Simulation summary

## monoclinic HfO₂ [No. 14], Zr-on-Hf substitution paired with an O vacancy defect
r²SCAN results
(+2/+1) charge transition level above the VBM: 2.78 eV
(+1/0) charge transition level above the VBM: 3.30 eV
(0/-1) charge transition level above the VBM: 4.31 eV
(-1/-2) charge transition level above the VBM: 4.73 eV